DFT results

Crystal & Space group & Theory & Result \\
\hline
tetragonal AgNb$_2$ & I4/mcm & DFT (PBEsol) & conventional cell volume 213.3 Å³; number of atoms in the cell 12 \\
monoclinic W$_2$GeSi$_3$ & P2/m & DFT (PBEsol) & conventional cell volume 165.2 Å³; number of atoms in the cell 12 \\
tetragonal Ta$_5$Ge$_3$ & I4/mcm & DFT (r2SCAN) & volume of the conventional unit cell (Z = 4) 527.0 Å³ \\
orthorhombic GaScMgO$_4$ & Imma & DFT (r2SCAN) & unit cell volume (Z = 4) 304.9 Å³; volume per atom 10.89 Å³ \\
trigonal UPtBaO$_6$ & P-31c & DFT (r2SCAN) & unit cell volume 297.7 Å³; number of formula units Z 2 \\
RuPtO4 & Cmmm & HSE12s+SOC & cell volume 124.6 Å³; number of atoms in the cell 12 \\
tetragonal Ni$_3$PdCo$_3$ & I4mm & MACE-MPA-0 (machine-learned potential) & unit cell volume 163.8 Å³; number of formula units Z 2 \\
WCo2Ga & P4/mmm & AM05 & volume of the conventional unit cell (4 atoms) 47.95 Å³; volume per atom 11.99 Å³ \\
tetragonal ZnPdMg$_2$ & P4/mmm & DFT (PBEsol) & unit-cell volume 65.23 Å³; number of atoms in the cell 4 \\
MoWRh2Co4 & Amm2 & DFT (PBEsol) & unit cell volume 194.1 Å³; number of formula units Z 2 \\
Ca3Mn2As2F4 & I4/mmm & DFT (r2SCAN) & cell volume V 358.6 Å³; number of formula units Z 2; volume per atom 16.30 Å³ \\
cubic ZrY$_3$ & Pm-3m & DFT (r2SCAN) & cell volume 119.3 Å³; number of formula units Z 1 \\